First-principles data

At the r2SCAN level, Be in an interstitial position (Be_i) in monoclinic Ti5O2 [C2/c, monoclinic] shows an E_bind (single Be interstitial) of -1.80 eV, a relaxation volume Ω_rel of an interstitial beryllium atom of 9.9 Å3 and a Δμ_tot of the cell upon incorporation of a single Be atom of 0.00 μB.